When Heusler Co2TiSn (Fm-3m) is calculated with r²SCAN, the 3d orbital population per Co atom (occupied states) is 7.9, the occupied Co 3d band center relative to the Fermi level is -2.15 eV, the 3d orbital population per Ti atom (occupied states) is 3.0, the occupied Ti 3d band center relative to the Fermi level is -2.30 eV, the 5s orbital population per Sn atom (occupied states) is 1.3 and the occupied Sn 5s band center relative to the Fermi level is -8.91 eV.